formula & symmetry & case & functional & remark & result \\
\hline
VI3 & No. 15 & - & r2SCAN+U+rVV10 shifted to the HSE06 gap & - & calculated energy difference ΔE (absorption onset minus band gap) 0.20 eV; lowest photon energy with direct absorption coefficient α_dir ≥ 10 μm⁻¹ 1.96 eV; absorption coefficient at 589 nm from direct transitions 7.0 per μm; η_max of an ideal 0.5 μm thick solar cell (direct transitions only) 23.5 % \\
SbOF & No. 62 & - & hybrid DFT (HSE06) & - & calculated direct band gap 4.07 eV; calculated band gap including spin-orbit coupling 4.01 eV; calculated smallest same-k valence-to-conduction gap with SOC 4.01 eV \\
CuBSe2 & No. 12 & at 300 K & DFT (r2SCAN) & metallic, and in good metals electrons carry most of the heat; the lattice part leaves out scattering by electrons, so may be too high & a-axis lattice thermal conductivity of a single 100 nm grain 1.8 W/(m·K); intragrain lattice thermal conductivity along b for a grain size of 100 nm 1.1 W/(m·K); κ_L along c in a single 100 nm grain 2.0 W/(m·K) \\
Sn2Y5Ge2 & No. 64 & - & DFT (r2SCAN) & - & second-order elastic constant C11 151 GPa; second-order elastic constant C12 31.5 GPa; second-order elastic constant C13 31.2 GPa; second-order elastic constant C22 114 GPa; second-order elastic constant C23 34.4 GPa; second-order elastic constant C33 117 GPa \\